Calculated properties

crystal, symmetry, method, remark, result
Sn3SSeTe, Cm, WC, doubtful, unit-cell volume (12 atoms) 330.2 Å³
BaSiV2O8, P-3m1, DFT (PBEsol), -, volume of the unit cell 169.7 Å³; number of formula units Z 1
CCl3F3Si, C2/m, rVV10, -, volume of the unit cell 645.1 Å³; number of atoms in the cell 32; volume per atom 20.16 Å³
Ni3S2 (trinickel disulfide), R32, SevenNet-l3i5 (machine-learned potential), -, unit cell volume (hexagonal axes) 200.6 Å³; number of formula units Z 3